DFT results

Task: estimate the HSE06 result for a neutral antimony-site vacancy (next to 2 Al and 4 In) in triclinic ordered In₀.₇₅Al₀.₂₅Sb [P-1] (calculated in a cell of 32 atoms).
Answer: density of states N(E) averaged over approximately E_F ± 0.4 eV 0.428 states/eV per atom

Q: What does PBEsol give for rhombohedral Mg₂Ga₃AlO₈ [R3m] ((0001) biaxial strain, ε = -1.5%)?
A: The lowest optical-branch frequency at the BZ center (negative for an imaginary mode) is 119.2 cm-1, the Tr(κ_L)/3 at 300 K is 19.09 W/m-K, the lattice contribution to the thermal conductivity normal to the c axis at 300 K is 19.22 W/m-K, the lattice thermal conductivity κ_L along c at 300 K is 18.82 W/m-K and the orientation-averaged phonon thermal conductivity at 300 K for isotopically pure material is 19.26 W/m-K.

Q: What does PBEsol give for tetragonal ZrTaRu₂ [P4/mmm]?
A: The lowest optical-branch frequency at the BZ center (negative for an imaginary mode) is 103.2 cm-1.

Q: What does r2SCAN give for B1 KF (300 K)?
A: The ω at 50% κ_ph accumulation is 91 cm-1 and the ω at 90% κ_ph accumulation is 153 cm-1.

Task: estimate the r2SCAN result for YClF2 [Cmcm].
Answer: closest Y–F contact distance 2.32 Å and closest Y–Cl contact distance 2.81 Å

Q: What does r2SCAN give for monoclinic CrPd₆Au₃ [P2₁/m]?
A: The Bader volume averaged over Cr sites is 11.1 Å³, the Bader volume averaged over Pd sites is 15.6 Å³ and the Bader volume averaged over Au sites is 17.5 Å³.

Task: estimate the r2SCAN result for orthorhombic NiAsTe [Pmn2₁].
Answer: magnitude of the Ni quadrupole coupling constant 8.69 MHz, Ni NQR frequency ν_NQR (highest line) 4.35 MHz, EFG V_zz (Te) -18.4 ×10²¹ V/m² and EFG asymmetry (Te) 0.73

Task: estimate the r2SCAN+D3(BJ) result for a 2D form of hexagonal ordered InSe₀.₅S₀.₅ [P6₃mc] (thickness of 4 layers).
Answer: cleaving energy 0.3 J/m^2

Task: estimate the LDA result for cubic KNa₂As [Fm-3m].
Answer: lowest optical-branch frequency at the BZ center (negative for an imaginary mode) 105.6 cm-1

Q: What does PBEsol+DMFT give for Mo2OF8 [C2/m]?
A: The largest paramagnetic-state d-shell local moment at long times is 0.701 μB and the largest instantaneous d-shell magnetic moment is 1.578 μB.

Task: estimate the r2SCAN result for hexagonal FeGa₂Al₆ [P-62m].
Answer: maximum spin moment within an atomic sphere 0.93 μB

Task: estimate the r2SCAN result for trigonal Zr₄Bi₂AsP [P-3m1] (remark: metallic, and in good metals electrons carry most of the heat).
Answer: Pugh ratio (K/G) 1.77, v_l 4.85 km/s, shear sound velocity 2.75 km/s, average speed of sound 3.06 km/s, Debye temperature 322 K and minimum lattice contribution to the thermal conductivity 0.72 W/m-K

Q: What does r2SCAN give for hexagonal LiHg₃ [P6₃/mmc]?
A: The ρ_calc is 11.76 g cm⁻³, the energy relative to competing phases is 7 meV/atom, the crystal binding energy relative to isolated atoms is 0.95 eV/atom and the density of states at the Fermi energy is 0.27 per eV per atom.

Task: estimate the r2SCAN result for tetragonal Sc₅Pd₄Zn [P4/mmm].
Answer: imaginary part of the interband dielectric function at 3 eV 5.9 and imaginary part of the interband dielectric function at 5 eV 13

Q: What does r2SCAN with spin–orbit coupling give for monoclinic Se [Cc]?
A: The spin-splitting energy ΔE (VB) is 100 meV, the valence-band spin-splitting constant is 0.63 eV Å and the conduction band spin-splitting energy is 28 meV.

Q: What does r2SCAN give for tetragonal YBiV₂O₈ [I-4m2]?
A: The effective mass of electrons is 1.70 m0.

Q: What does r2SCAN give for tetragonal Mg₃BN₃ [P4/mmm]?
A: The ε(0) is 13.

Task: estimate the r2SCAN result for orthorhombic CaTaO₂N [Pmc2₁] (600 K).
Answer: lattice thermal conductivity along the a axis within a single 100 nm grain 2.2 W/m-K, lattice contribution to the thermal conductivity along b within one grain of size 100 nm 1.9 W/m-K and κ_L ∥ c (within one 100 nm grain) 2.7 W/m-K

Task: estimate the r2SCAN+rVV10 result for orthorhombic Sb₂Se₃(100) grown on tetragonal Cu₂ZnGeTe₄(001).
Answer: ideal work of separation 0.30 J/m^2 and shortest interatomic distance across the interface 2.42 Å

Task: estimate the PBEsol with spin–orbit coupling result for CoTe2 [P-3m1].
Answer: temperature coefficient of resistivity at 300 K 0.36 % per K, specific electrical resistance at 77 K 4.5 μΩ·cm, 8 nm wire resistivity at 300 K along the best of three axes 35 μΩ·cm, 300 K current-weighted mean free path of conduction electrons 6.5 nm, Drude momentum relaxation time at 300 K 9.8 fs and electron thermal conductivity k_e at 300 K (WF law) 29 W/m-K

Task: estimate the r2SCAN result for orthorhombic BaTaN₂ [Cmce].
Answer: m_e* along c 0.49 m0, electron effective mass along a 0.68 m0 and conduction-band effective mass along b 14 m0

Q: What does r2SCAN give for monoclinic Sr₃Pd₂Ag₄ [C2/m]?
A: The EFG V_zz (Pd) is 5.51 ×10²¹ V/m², the EFG asymmetry (Pd) is 0.07, the magnitude of the Pd quadrupole coupling constant is 87.9 MHz and the Pd NQR frequency ν_NQR (highest line) is 26.3 MHz.

Task: estimate the HSE06 with spin–orbit coupling result for tetragonal Cd₂OSe [I-42d].
Answer: undoped thermopower at 600 K with ∇T along a -630 μV/K, undoped thermopower at 900 K with ∇T along a -418 μV/K, intrinsic Seebeck coefficient along the c axis at 600 K -500 μV/K and intrinsic Seebeck coefficient along the c axis at 900 K -350 μV/K

Q: What does r2SCAN+rVV10 give for Cs2PdSe2 [Immm]?
A: The energy separation ΔE to the next valence band is 0.39 eV.

Q: What does PBEsol give for CdZn4S5 [R3m]?
A: The volume per atom is 20 Å^3/atom.

Q: What does PBEsol give for hexagonal Y₃IrPd₂Al₃(10-10) surface [P-62m] (18.1-Å-thick slab)?
A: The E_vac − E_F is 3.1 eV.

Q: What does r2SCAN give for tetragonal NbV₂Ga₄ [I4/mmm]?
A: The shear modulus of elasticity is 95.7 GPa, the elastic modulus (E) is 233 GPa, the Poisson's ratio σ is 0.22, the ρ_calc is 7.50 g cm⁻³, the bulk modulus of elasticity is 137 GPa and the elastic anisotropy (universal index) is 0.31.

Q: What does r2SCAN give for triclinic Ag₂Te₄O₁₁ [P-1]?
A: The energy above the convex hull is 0.0 meV/atom, the crystal binding energy relative to isolated atoms is 3.59 eV/atom, the ρ_calc is 6.66 g cm⁻³ and the formation energy with SOC is -0.867 eV/atom.

Q: What does r2SCAN give for the interface between Cr₃Si and H-terminated diamond(111)?
A: The areal energy density of the interface is 1.48 J/m^2.

Task: estimate the r2SCAN result for cubic La₃Rh₄Sn₄ [I-43m].
Answer: unscreened free-carrier plasma energy ħω_p 1.63 eV, energy of the lowest plasmon mode 12.44 eV, solar absorptance at zero transmittance 46 %, visible light transmission (VLT) through a 10 nm film 22 % and mean imaginary part of the interband dielectric function from 800 to 2500 nm 31

Task: estimate the r2SCAN+rVV10 result for Pd4AgTe [P21/m].
Answer: volume per atom 17 Å^3/atom

Q: What does r2SCAN give for Sr2Au3InAl4 [P-4m2]?
A: The L* (CIELAB colour) is 82, the CIE a* is 0.00, the yellowness (b*) is 9 and the colour coordinate C* (CIELAB) is 9.